| formula | symmetry | system | method | remark | result |
|---|---|---|---|---|---|
| Ti3TlC | Pm-3m | (100) surface | DFT (r2SCAN) | - | surface energy σ 1.87 J m-2 |
| trigonal intermetallic NiCuIn3 | P3m1 | neutral vacancy on the indium sublattice (VIn) (next to 3 Cu, 6 In and 2 Ni), 30-atom cell, from the pure elements | hybrid DFT (HSE06) | doubtful: it includes the strain energy of another functional's geometry | defect formation energy 1.00 eV |
| tetragonal Li8SiSe6 | I-4 | - | HSEsol | - | calculated Eg 3.23 eV |
| trigonal barium zirconium vanadium oxide BaZrV2O8 | P-3m1 | - | HISS+SOC | - | lowest zone-centre optic mode frequency (negative when imaginary) 15.71 cm^-1 |
| ErCo2Si2 | I4/mmm | - | DFT (r2SCAN) | - | ΔHf -0.78 eV/atom |
| orthorhombic tin iridium oxide Sn7Ir3O20 | Cmmm | temperature: 300 | Boltzmann equation in r2SCAN | without scattering by spins | r²SCAN-calculated mean κph at 300 K 29.7 W m-1 K-1; minimum principal component of κph(300 K) from the BTE at the r²SCAN level 26.82 W m-1 K-1; κL,max/κL,min at 300 K (r2SCAN, BTE) 1.31 |
| orthorhombic scandium iridium molybdenum oxide ScIrMo2O8 | Immm | - | r2SCAN+U | - | ρ 6.82 g/cm^3 |
| tetragonal thallium gadolinium copper fluoride TlGdCu2F8 | I422 | - | DFT (r2SCAN) | - | hole eff. mass (ab plane) 9.1 m_0; effective hole mass along the crystallographic c axis 7.4 m_0 |